DFT results

* monoclinic Bi14O20(SO4) in Cm, #8, beryllium on the bismuth site (Be_{Bi}): r2SCAN, against HSE06's band edges donor transition level below the conduction band minimum 2.80 eV, energy of the defect's acceptor level (E_VBM = 0) 1.13 eV, deepest defect transition level, from the nearer of the VBM and CBM 1.13 eV
* rutile SnO2 in P42/mnm, N on O's site: r2SCAN, against HSE06's band edges donor transition level below the conduction band minimum 2.76 eV, energy of the defect's acceptor level (E_VBM = 0) 2.57 eV, deepest defect transition level, from the nearer of the VBM and CBM 0.27 eV
* orthorhombic ZrTaN3 in Pnma, #62, molybdenum on the tantalum site (Mo_{Ta}): a hydrogen-like model (on r2SCAN's band mass) (remark: a hydrogen-like estimate) donor transition level below the conduction band minimum 0.03 eV, deepest defect transition level, from the nearer of the VBM and CBM 0.03 eV
* rhombohedral PdGe64 in R-3m, #166, hydrogen interstitial defect (H_{i}): r2SCAN, against HSE06's band edges donor transition level below the conduction band minimum 0.11 eV, deepest defect transition level, from the nearer of the VBM and CBM 0.11 eV, energy of the defect's acceptor level (E_VBM = 0) 0.35 eV, defect formation energy of interstitial hydrogen in the +1 charge state for EF at the top of the valence band 1.52 eV
* monoclinic Cu6Zn3Sn3Se4S8 in Cm, #8, silver interstitial defect (Ag_{i}): a hydrogen-like model (on r2SCAN's band mass) (remark: a hydrogen-like estimate) donor transition level below the conduction band minimum 0.01 eV, deepest defect transition level, from the nearer of the VBM and CBM 0.01 eV
* 4H-SiC, vanadium on the silicon site: r2SCAN, against HSE06's band edges donor transition level below the conduction band minimum 1.66 eV, energy of the defect's acceptor level (E_VBM = 0) 2.23 eV, deepest defect transition level, from the nearer of the VBM and CBM 1.48 eV
* Ag3SbS4 in Pmn21, interstitial Na: a hydrogen-like model (on r2SCAN's band mass) (remark: a hydrogen-like estimate) donor transition level below the conduction band minimum 0.02 eV, deepest defect transition level, from the nearer of the VBM and CBM 0.02 eV
* tetragonal Cd2TeSe in P-4m2, #115, thallium on the cadmium site (Tl_{Cd}): r2SCAN+rVV10, against HSE06's band edges donor transition level below the conduction band minimum 0.35 eV, deepest defect transition level, from the nearer of the VBM and CBM 0.35 eV, defect emission peak energy 0.62 eV, classical capture barrier 0.24 eV